Simulation summary

- ZrB12(111) with a TiGe2(010) overlayer: r2SCAN+rVV10 work of separation per unit area 3.60 J m-2, minimum atom–atom distance between film and substrate 2.17 Å, contact potential difference Φ(TiGe2) − Φ(ZrB12) -1.46 eV
- t-ZrO2(101) with a Pd(111) overlayer: r2SCAN+rVV10 (remark: this method failed a lab check: work of separation) work of separation per unit area 1.40 J m-2
- SnSe(010) [Cmcm] with an YN(100) overlayer: r2SCAN+rVV10 work of separation per unit area 0.67 J m-2, minimum atom–atom distance between film and substrate 2.19 Å, dipole-induced potential shift at the interface -1.05 eV
- MgO(100) with a NaF(100) overlayer: r2SCAN+rVV10 work of separation per unit area 0.317 J m-2, minimum atom–atom distance between film and substrate 2.36 Å, dipole-induced potential shift at the interface -0.766 eV
- InGaAs2(100) [zincblende (110)] with a GeS(001) overlayer: r2SCAN+rVV10 work of separation per unit area 0.434 J m-2, minimum atom–atom distance between film and substrate 2.49 Å, dipole-induced potential shift at the interface -0.0141 eV
- hexagonal La(0001) with a BaNbO3(111) overlayer: r2SCAN+rVV10 work of separation per unit area 2.34 J m-2, minimum atom–atom distance between film and substrate 2.56 Å, contact potential difference Φ(BaNbO3) − Φ(La) 0.77 eV
- MnIr(110) with a TiSe2(0001) overlayer: r2SCAN+rVV10 work of separation per unit area 1.74 J m-2, minimum atom–atom distance between film and substrate 2.42 Å, contact potential difference Φ(TiSe2) − Φ(MnIr) 0.78 eV
- SrN2O6(111) with a MgCl2(0001) overlayer: r2SCAN+rVV10 work of separation per unit area 0.137 J m-2, minimum atom–atom distance between film and substrate 3.09 Å, dipole-induced potential shift at the interface -0.0736 eV
- hexagonal MoTe2(0001) with an InAs(110) overlayer: r2SCAN+rVV10 work of separation per unit area 0.27 J m-2, minimum atom–atom distance between film and substrate 3.51 Å, dipole-induced potential shift at the interface 0.13 eV
- Pm-3m SrTiO3(110) on F-43m SiC(110): r2SCAN+rVV10 work of separation per unit area 3.02 J m-2, minimum atom–atom distance between film and substrate 1.67 Å, dipole-induced potential shift at the interface -1.38 eV
- Hf(0001)–C-ended ζ-Fe2N-type W2C(110) interface: r2SCAN+rVV10 (remark: this method failed its lab check) interface separation energy 4.80 J m-2, work of adhesion (lesser of the work of separation and twice the metal surface energy) 4.33 J m-2, angle of contact 0 deg
- RuAl(110)–Sr-ended orthorhombic perovskite-type SrZrO3(101) interface: r2SCAN+rVV10 (remark: this method failed a lab check: a work of adhesion's change between two substrates) interface separation energy 1.13 J m-2, work of adhesion (lesser of the work of separation and twice the metal surface energy) 1.13 J m-2, angle of contact 126 deg
- In(101)–B-type pentoxide-type Nb2O5(111) interface: r2SCAN+rVV10 (remark: this method failed a lab check: a work of adhesion's change between two substrates) interface separation energy 0.49 J m-2, work of adhesion (lesser of the work of separation and twice the metal surface energy) 0.49 J m-2, angle of contact 93 deg
- Mo2C(111) with an YB2(10-11) overlayer: r2SCAN+rVV10 work of separation per unit area 3.56 J m-2, minimum atom–atom distance between film and substrate 1.63 Å, contact potential difference Φ(YB2) − Φ(Mo2C) -0.738 eV
- Fm-3m Au(111) on Fm-3m CeO2(111): r2SCAN+rVV10 (remark: this method failed a lab check: work of separation) work of separation per unit area 0.788 J m-2
- hexagonal BN(0001) with a LaSn3(111) overlayer: r2SCAN+rVV10 (remark: this method failed a lab check: work of separation) work of separation per unit area 0.357 J m-2